When MgPdPt (space group No. 62) is calculated with r2SCAN, the DOS at EF is 0.35 per eV per atom. We ran r2SCAN on Fe6Pd12Cu (space group R-3) and found that its DOS at EF is 0.61 per eV per atom. We ran r2SCAN on Zr2CoNi6 (space group C2/m) and found that its DOS at EF is 0.82 per eV per atom. When MgAgZn3 (space group P21/m) is calculated with r2SCAN, the DOS at EF is 0.29 per eV per atom.